When Ca2RuAg3O6 (space group C2/m) is calculated with PBEsol, the unit cell volume is 350.3 Å³ and the number of formula units Z is 2.
We ran MACE-MPA-0+D3(BJ) (machine-learned potential) on SnIn2ZnN4 (space group #121) and found that its unit cell volume is 234.1 Å³ and its number of atoms in the cell is 16.
We ran r²SCAN on CsIn5Te4O12I4Br4 (space group #1) and found that its unit cell volume is 769.8 Å³ and its number of atoms in the cell is 30.
When AlRe4Hf9 (space group #194) is calculated with r²SCAN, the unit cell volume is 553.8 Å³, the number of formula units Z is 2 and the volume per atom is 19.78 Å³.
We ran r²SCAN on CsIF2 (space group #166) and found that its unit cell volume (hexagonal axes, Z = 3) is 393.4 Å³.
We ran PBE on ZnBeCu2 (space group #123) and found that its unit cell volume (Z = 1) is 45.48 Å³.
When AgLaSrSeS2 (space group #63) is calculated with r²SCAN+rVV10, the unit cell volume (24 atoms) is 621.4 Å³.
When NbO2 (niobium dioxide) (space group #12) is calculated with PBEsol, the unit cell volume (24 atoms) is 319.2 Å³.
When MgSiO3 (magnesium metasilicate) (space group #12) is calculated with PBEsol, the unit cell volume is 200.5 Å³, the number of formula units Z is 4 and the volume per atom is 10.03 Å³.
When TcBi6O12 (space group #2) is calculated with r²SCAN, the unit cell volume (Z = 1) is 289.8 Å³.
We ran MACE-MPA-0 (machine-learned potential) on NiCo4Fe5 (space group #83) and found that its unit cell volume is 116.8 Å³ and its number of formula units Z is 1.
We ran r²SCAN on Rb6O (space group #176) and found that its unit cell volume is 1933 Å³ and its number of atoms in the cell is 28.